First-principles data

Calculations on LaZn3As3 [Pnma] with DFT-r2SCAN yield a highest phonon frequency of 243 cm-1, a highest longitudinal phonon frequency at gamma of 243 cm-1, a mean phonon frequency of 137 cm-1, a Debye temperature of the mean phonon frequency of 263 K, a widest phonon gap of 0 cm-1 and a zero point energy of 25.5 meV/atom.
Calculations on the (1 0 0) surface plane of gamma-CuTi-type TiAg (half a layer of TiAg termination above TiAg) with DFT-r2SCAN yield an outer atoms move out from slab middle (Ti) of -0.16 Å and an outer atoms move out from slab middle (Ag) of -0.06 Å.
With Boltzmann equation in PET-MAD, on a structure that the potential relaxed and DFT didn't, we obtain for MgBe<sub>2</sub>V<sub>2</sub>O<sub>8</sub> [P-3] (temperature: 300) a share of the lattice thermal conductivity that is tunnelling between modes at 300 K by the Boltzmann equation in a learned potential of 2.21 %, a share of the heat-carrying phonons' scattering that is by four-phonon collisions at 300 K by the Boltzmann equation in a learned potential of 4.1 %, a free path beyond which half of the heat is carried at 300 K by the Boltzmann equation in a learned potential of 49.9 nm, a lattice thermal conductivity along a at 300 K by the Boltzmann equation in a learned potential of 14.73 W/(m K), a lattice thermal conductivity along b at 300 K by the Boltzmann equation in a learned potential of 14.73 W/(m K) and a lattice thermal conductivity along c at 300 K by the Boltzmann equation in a learned potential of 10.26 W/(m K).
Calculations on Al<sub>2</sub>Se<sub>5</sub> [C2/m] with HSE06+D3(BJ) yield an energy of formation of -0.7 eV per atom.
Calculations on I-42d CdSnAs2(110) on Fm-3m PbSe(110) with r2SCAN+rVV10 with HSE06 band edges yield a valence offset (film less substrate) of -0.0494 eV.
Calculations on Sr<sub>2</sub>NiIr<sub>3</sub>Sb<sub>4</sub> [P-4m2] with DFT-r2SCAN yield a reflectance (450 nm) of 40 %, a reflectance (550 nm) of 44 %, a reflectance (633 nm) of 49 % and a reflectance (650 nm) of 52 %.
With DFT-r2SCAN, we obtain for BaAgZnIn<sub>2</sub> [Imm2] a field gradient Vzz (Zn) of 2.57 ×10²¹ V/m², a field gradient's asymmetry (Zn) of 0.86, a quadrupole coupling size (Zn) of 7.59 MHz and a highest NQR line (Zn) of 2.05 MHz.
With DFT-r2SCAN, we obtain for BaLaAu [I4mm] a bulk modulus of 31 GPa.